Compound	Space group	Theory	Remark	Result
LiWO6P	P1	r2SCAN meta-GGA	-	volume of the unit cell (9 atoms) 96.66 Å³; volume per atom 10.74 Å³
Zn4ScLiGe4	P4mm	optB88-vdW	-	cell volume V (Z = 1) 187.6 Å³
hcp columbium	-	PET-MAD-S 1.6 (machine-learned potential)	-	unit cell volume (2 atoms) 37.31 Å³
PtHfSi	F-43m	r2SCAN meta-GGA	-	unit-cell volume (12 atoms) 223.8 Å³
SnCuHf	P4/nmm	SevenNet-l3i5 (machine-learned potential)	doubtful: it relaxed to a cell whose proportions differ from the given one's by over 8%	unit cell volume 113.1 Å³; number of formula units Z 2; volume per atom 18.85 Å³
Au5Sr7	C2/m	r²SCAN+rVV10	-	volume of the conventional unit cell (24 atoms) 821.5 Å³
Al2NbTi3C2	P3m1	r2SCAN meta-GGA	-	volume of the conventional unit cell 112.1 Å³; number of formula units Z 1
low-barium disilicate	-	BLYP	-	unit cell volume 517.1 Å³; number of formula units Z 4; volume per atom 16.16 Å³